Au3PdZr2 (P4mm)
functional: PBEsol
volume of the unit cell: 107.1 Å³
number of atoms in the cell: 6

Zn7SnS7Se (P3m1)
functional: PBEsol
volume of the unit cell: 330.9 Å³
number of formula units Z: 1

ZnPb2MgTe4 (Cm)
functional: PET-OMat-S (machine-learned potential)
volume of the unit cell: 558.0 Å³
number of atoms in the cell: 16

AuLuTe2 (P3m1)
functional: r²SCAN+rVV10
volume of the unit cell: 119.0 Å³
number of formula units Z: 1

Sc2NaRbO4 (C2/m)
functional: r2SCAN
volume of the unit cell: 435.5 Å³
number of atoms in the cell: 32
volume per atom: 13.61 Å³

Fe6CoPd2Ni3 (P4mm)
functional: PET-OMat-S (machine-learned potential)
volume of the unit cell: 144.4 Å³
number of atoms in the cell: 12

AlAgSe2 (R-3m)
functional: PBEsol
volume of the unit cell (hexagonal axes, Z = 3): 232.9 Å³

AgAl3 (C2/m)
functional: SevenNet-l3i5 (machine-learned potential)
volume of the unit cell: 269.8 Å³
number of formula units Z: 4

Sn3ZnNi4Ca2 (P-4m2)
functional: r2SCAN
volume of the unit cell: 189.1 Å³
number of atoms in the cell: 10

WGe2 (I4/mmm)
functional: PBEsol
volume of the unit cell: 89.57 Å³
number of atoms in the cell: 6

TaScO4 (I-4m2)
functional: WC
volume of the unit cell (12 atoms): 156.9 Å³

AuCsO (I4/mmm)
functional: r2SCAN
volume of the unit cell: 648.0 Å³
number of formula units Z: 8

HfTiS4 (P-3m1)
functional: LDA
volume of the unit cell (6 atoms): 114.0 Å³

KLaAu4O8 (I-4)
functional: SevenNet-0 (machine-learned potential)
volume of the unit cell (28 atoms): 420.4 Å³
volume per atom: 15.02 Å³

BiLa3O6 (P2_1/c)
functional: r2SCAN
volume of the unit cell (Z = 4): 839.6 Å³

Sn2HgMgP2 (P-3m1)
functional: r²SCAN+rVV10
volume of the unit cell: 134.8 Å³
number of atoms in the cell: 6
volume per atom: 22.46 Å³

Al3GaPt4La2 (P-4m2)
functional: r2SCAN
volume of the unit cell: 195.0 Å³
number of formula units Z: 1
volume per atom: 19.50 Å³

Ni3HfSi3Ge (Pm)
functional: PBE
volume of the unit cell (8 atoms): 110.8 Å³
volume per atom: 13.85 Å³

PbGe2Te3 (P-3m1)
functional: PET-MAD-S 1.6 (machine-learned potential)
volume of the unit cell (Z = 1): 176.4 Å³
volume per atom: 29.41 Å³

Mo2Si (I4/mcm)
functional: PBEsol
volume of the unit cell (12 atoms): 171.1 Å³

In4Te3 (Pnnm)
functional: HSE06
volume of the unit cell: 911.7 Å³
number of atoms in the cell: 28

Pb2CaS3 (I4/mmm)
functional: MS2
volume of the unit cell: 301.8 Å³
number of formula units Z: 2

Al3WN2 (Imm2)
functional: PET-MAD-S 1.6 (machine-learned potential)
remark: doubtful: it relaxed to a cell whose proportions differ from the given one's by over 8%
volume of the unit cell (Z = 2): 132.9 Å³

hcp Co (P6_3/mmc)
functional: r2SCAN
volume of the unit cell (2 atoms): 21.25 Å³

Au3Pd7Mn2 (Fmmm)
functional: r2SCAN
volume of the unit cell: 745.9 Å³
number of formula units Z: 4
volume per atom: 15.54 Å³

LiSrAl2N3 (P63/mmc)
functional: r2SCAN
volume of the unit cell (14 atoms): 164.9 Å³
volume per atom: 11.78 Å³

ordered Cd0.5Zn0.5Te (I-42d)
functional: bond-order (force field)
volume of the unit cell: 488.4 Å³
number of atoms in the cell: 16

Sc8GaAl2 (Immm)
functional: r2SCAN
volume of the unit cell (Z = 2): 482.2 Å³

Sn2NbSe3S3 (R3)
functional: r²SCAN+D3(BJ)
volume of the unit cell (hexagonal axes): 657.0 Å³
number of formula units Z: 3
volume per atom: 24.33 Å³

AuScCa2O6 (Fm-3m)
functional: HSE06
volume of the unit cell (Z = 4): 494.5 Å³

Pb3In10Te3 (P4/mmm)
functional: r²SCAN+rVV10
volume of the unit cell: 463.2 Å³
number of formula units Z: 1

Cu9Mg2Ca (R-3m)
functional: r2SCAN
volume of the unit cell (hexagonal axes, Z = 3): 516.2 Å³
volume per atom: 14.34 Å³